{"formula": "orthorhombic HfNb2O8Ti", "sg": "Cmm2", "xc": "GGA-PBEsol", "volume of the unit cell [Å³]": 277.8, "number of atoms in the cell": 24, "volume per atom [Å³]": 11.57}